Computed values

compound, symmetry, system, method, CIELAB chroma C*_ab, α_sol (flat surface) [%], "T_vis (daylight, 10 nm thick film) [%]", width of the hyperbolic energy window [eV], difference in reflectivity between polarization directions at a wavelength of 633 nm [points]
YBiTe, "P4/nmm, #129", "wavelength: 633, thickness: 10", DFT (PBE), 8, 48, 34, 1.18, 8